DFT results

SnNb3O8 (space group Pmmm) by r²SCAN -> unit cell volume 143.0 Å³, number of formula units Z 1